Computed values

formula & space group & method & result \\
\hline
In2BC2 & I4/mmm & PET-OMat-S (machine-learned potential) & cell volume 138.9 Å³; number of atoms in the cell 10 \\
WTaC2 & Pmm2 & HSE06 hybrid DFT & unit cell volume 43.29 Å³; number of atoms in the cell 4 \\
SnGeSi6 & P-42m & GFN1-xTB (tight binding) & conventional cell volume 186.4 Å³; number of formula units Z 1 \\
Tb4SiBr6 & Pbam & r2SCAN+rVV10 & cell volume 732.4 Å³; number of formula units Z 2; volume per atom 33.29 Å³ \\